Experimentally, unstrained CrS (monoclinic, C2/c) has an ordered moment of 3.4 μB (for Cr, neutron diffraction). At the WC level, hexagonal CrS [P63/mmc] (+2.4% (0001) biaxial strain, out-of-plane dimension fixed) shows a density of states within about 0.2 eV of the Fermi level of 0.722 states/eV per atom, a mean Fermi velocity of 3.059 10⁵ m/s and a largest spin moment on one atom of 2.532 μB.